According to r2SCAN, NbSc3 (No. 25) has a nearest-neighbour bond length d(Sc–Nb) of 3.05 Å and a shortest Sc–Sc distance of 3.10 Å.
At the r2SCAN level, Ru2Sc (No. 227) shows a shortest Ru–Ru distance of 2.58 Å and a nearest-neighbour bond length d(Sc–Ru) of 3.02 Å.